formula  space group  system  method  remark  work function [eV]  expt.
MoCo2  #63  (001) surface plane, 4.1 Å thin film  PBEsol+SOC  -  4.91  -
MnCoRhGa  #216  (111) surface plane, top layer Mn, then Rh  DFT (r2SCAN)  -  3.99  -
Ca3GeS2  Cmcm  (010) surface  DFT (r2SCAN)  -  1.99  -
Ni3Sn4  #12  (11-1) surface plane, nonmagnetic calculation  DFT (r2SCAN)  -  4.42  -
La5AuSe4  #71  (001) surface plane, top layer LaSe, then LaAu  r2SCAN+rVV10  -  2.72  -
ZrCoIrIn  #216  (100) surface plane, top layer half a layer of CoIr, then ZrIn  DFT (r2SCAN)  -  4.11  -
Ir2Ni5Ga  #69  (110) surface plane, 8.3 Å thin film  HSE12s  -  5.04  -
CaLa2Ni2  #65  (100) surface plane, 6.2 Å thin film  DFT (LDA)  -  3.04  -
Co7Ga  #225  (110) surface plane, top layer half a layer of Co, then Co3Ga  DFT (r2SCAN)  -  4.53  -
Ca2Pd2Ge  Fdd2  (111) surface, ending in Ca over Ge  DFT (r2SCAN)  -  2.61  -
TmNi2B2C  I4/mmm  (101) surface, ending in Tm over Ni  DFT (r2SCAN)  -  2.87  -
MgZr4N5  I4/m  (310) surface  DFT (r2SCAN)  -  2.06  -
TiV3N4  #221  (110) surface plane, top layer V2N2, then TiVN2  DFT (r2SCAN)  -  3.56  -
Sc4HfAg3  #123  (100) surface plane, top layer Ag (out of HfAg3), then 4 Sc  DFT (r2SCAN)  -  3.54  -
TaV4W  #216  (100) surface plane, top layer half a layer of V, then Ta  DFT (r2SCAN)  -  3.46  -
MgLa3Al  Cmcm  (001) surface, 10.9 Å film  DFT (r2SCAN)  -  3.21  -
LuRh2 Laves phase  -  (100) surface plane, top layer Lu, then 2 Rh  DFT (r2SCAN)  -  3.33  -
Pd6GaSb  #123  (111) surface plane  DFT (r2SCAN)  -  4.58  -
ZrMoN2  #62  (110) surface plane  DFT (r2SCAN)  -  3.57  -
ScTiCu4Ga2  P4/mmm  (001) surface, ending in 2 Cu over TiGa  DFT (r2SCAN)  -  4.61  -
Mn5SiB2  #140  (110) surface plane, top layer 2 Mn, then Mn2Si2  DFT (r2SCAN)  -  4.30  -
TiCrAs2  P-3m1  (10-10) surface  DFT (r2SCAN)  -  5.03  -
V2GaC MAX phase  -  (11-20) surface plane, 5.8 Å thin film  DFT (LDA)  -  4.20  -
Sc3RhGaAl2Sn2  Amm2  (010) surface, 12.0 Å film  r2SCAN+rVV10  -  3.82  -
Sc3Ru2Pt  #123  (110) surface plane, 9.1 Å thin film  HSEsol  -  4.07  -
body-centered cubic vanadium  -  (10-11) surface plane, 10.2 Å thin film  TM  -  4.92  V (Im-3m): work function 4.44 eV (contact potential)
RhPt2  -  (001) film, about 12 Å thick, with Ni for the outermost Pt  hybrid DFT (HSE06)  doubtful  4.81  -
Li4(O2)3  #9  (010) surface plane, top layer 2 O (out of 3 O), then 2 Li, 2 Li, 3 O, 2 O, O, 2 Li, 2 Li, O, 2 O, 3 O, 2 Li, 2 Li, 3 O and 2 O  DFT (r2SCAN)  -  5.19  -
Ta5Rh4Pd  #123  (101) surface plane, 11.2 Å thin film  vdW-DF-C09  -  3.98  -
RuWO5  #51  (110) surface plane, 6.7 Å thin film  DFT (r2SCAN)  doubtful  5.45  -
MgRuGa  -  (110) film, about 14 Å thick, with In for the outermost Ga  DFT (r2SCAN)  -  4.29  -
Zr2Co2In  #127  (210) surface plane  DFT (r2SCAN)  -  3.62  -